Pd4Cu3SrO12 (Im-3)
functional: r²SCAN+U
total magnetic moment: 3.0 μB/formula unit

CrBiO4 (C2/c)
functional: PBEsol+SOC
remark: another spin order may be lower
magnetic moment: 0.97 μB per formula unit

defect chalcopyrite mercury thiogallate
functional: DFT (r2SCAN)
net magnetic moment: 0.00 μB/formula unit

MnCr2O6 (P21/c)
functional: r²SCAN+U
magnetic moment per formula unit: 7.00 μB

2H-BaMnO3 (P63/mmc)
functional: DFT (r2SCAN)
magnetic moment: 0.00 μB per formula unit

La3TiAl8 (R3m)
functional: DFT (r2SCAN)
total magnetic moment per formula unit: 1.73 μB

Rh3Mo2Ta3Si4 (Pm)
functional: DFT (r2SCAN)
net magnetic moment: 0.00 μB per formula unit

Pd2LiF5 (C2221)
functional: DFT (r2SCAN)
magnetic moment per formula unit: 0.00 μB